DFT results

MnInTeO6 (Pc) by r2SCAN+U → cell volume V 208.8 Å³, number of atoms in the cell 18
Al4BAs4Sb (R3m) by SevenNet-0 (machine-learned potential) → unit cell volume (hexagonal axes) 677.6 Å³, number of atoms in the cell 30, volume per atom 22.59 Å³
K7LiO4 (P-43m) by DFT-r2SCAN → cell volume (12 atoms) 241.0 Å³
Rb12O5F2 (C2/m) by DFT-r2SCAN → cell volume V 1002 Å³, number of atoms in the cell 38
InAlAsSb (Pmn21) by DFT-PBEsol → unit cell volume 228.0 Å³, number of formula units Z 2
NaNiSb2 (P-3m1) by DFT-r2SCAN → unit-cell volume (Z = 1) 94.24 Å³, volume per atom 23.56 Å³
rock salt ScN by SCAN → volume of the conventional unit cell 91.20 Å³, number of formula units Z 4
MgSe (I-4m2) by DFT-PBEsol → unit cell volume (4 atoms) 104.6 Å³